AgB<sub>3</sub>O<sub>5</sub> (Pna2<sub>1</sub>, orthorhombic) (T/K = 300) was studied in r²SCAN, where its lattice thermal conductivity equals 2.2 W/(m K), its isotopically pure lattice thermal conductivity equals 2.3 W/(m K), its lattice thermal conductivity in 100 nm grains equals 2.1 W/(m K), its lattice thermal diffusivity equals 0.93 mm²/s, its isochoric heat capacity equals 2.40 MJ/(m³ K) and its heat capacity weighted anharmonic linewidth percent of frequency equals 1.8.
Cu<sub>2</sub>AlBS<sub>4</sub> (I-4, tetragonal) (T/K = 300) was studied in r²SCAN, where its lattice thermal conductivity equals 7.1 W/(m K), its isotopically pure lattice thermal conductivity equals 7.2 W/(m K), its lattice thermal conductivity in 100 nm grains equals 2.8 W/(m K), its lattice thermal diffusivity equals 3.4 mm²/s, its isochoric heat capacity equals 2.11 MJ/(m³ K) and its heat capacity weighted anharmonic linewidth percent of frequency equals 2.0.
Y<sub>2</sub>Te<sub>4</sub>O<sub>11</sub> (C2/c, monoclinic) (T/K = 600) was studied in r²SCAN, where its lattice thermal conductivity (a) equals 2.0 W/(m K), its lattice thermal conductivity (b) equals 1.6 W/(m K) and its lattice thermal conductivity (c) equals 1.5 W/(m K).
Within r²SCAN, AgInSnS<sub>4</sub> (silver indium tin sulfide) (Imma, orthorhombic) (T/K = 600) is found to have a lattice thermal conductivity (a) of 1.2 W/(m K), a lattice thermal conductivity (b) of 1.0 W/(m K) and a lattice thermal conductivity (c) of 1.2 W/(m K).
Within r2SCAN+rVV10, W<sub>2</sub>SeS<sub>3</sub> (P-6m2, hexagonal) (T/K = 600) is found to have a lattice thermal conductivity of 48 W/(m K), an isotopically pure lattice thermal conductivity of 54 W/(m K), a lattice thermal conductivity in 100 nm grains of 20 W/(m K), a lattice thermal diffusivity of 22 mm²/s, an isochoric heat capacity of 2.13 MJ/(m³ K) and a heat capacity weighted anharmonic linewidth percent of frequency of 0.37.
Zn<sub>2</sub>Ge<sub>3</sub>O<sub>8</sub> (C2/m, monoclinic) (T/K = 600) was studied in r²SCAN, where its lattice thermal conductivity (a) equals 4.6 W/(m K), its lattice thermal conductivity (b) equals 4.9 W/(m K) and its lattice thermal conductivity (c) equals 6.4 W/(m K).
Pt<sub>2</sub>AlCrO<sub>8</sub> (platinum aluminum chromium oxide) (Immm, orthorhombic) (T/K = 300) was studied in r²SCAN (remark: metallic, and in good metals electrons carry most of the heat; the lattice part leaves out scattering by electrons, so may be too high), where its lattice thermal conductivity (a) equals 72 W/(m K), its lattice thermal conductivity (b) equals 43 W/(m K) and its lattice thermal conductivity (c) equals 29 W/(m K).
Within r2SCAN+U+rVV10, Sr<sub>2</sub>CrO<sub>3</sub>Br (P4/nmm, tetragonal) (T/K = 600) is found to have a lattice thermal conductivity of 2.2 W/(m K), an isotopically pure lattice thermal conductivity of 2.2 W/(m K), a lattice thermal conductivity in 100 nm grains of 1.8 W/(m K), a lattice thermal diffusivity of 0.91 mm²/s, an isochoric heat capacity of 2.41 MJ/(m³ K) and a heat capacity weighted anharmonic linewidth percent of frequency of 5.0.